Calculated properties

[DFT-r2SCAN] NiAs-type RhBi (P63/mmc), (0001) surface, ending in Bi over Rh: workfunction = 4.31 eV
[DFT-PBEsol] monoclinic Mn3Fe2Co2 (Cm): cell volume per atom = 10.6 Å3/atom